Simulation summary

According to derived from G0W0 from r2SCAN, Rb₃Au₃Sb₂ (rubidium gold antimonide) (R3̄m) has a calculated G0W0 bandgap mismatch relative to a target of 2.3 eV of 0.48 eV.